{"formula": "Li4Si", "sg": "I4/m, #87", "xc": "r²SCAN", "magnetic moment per formula unit [μB]": 0.00}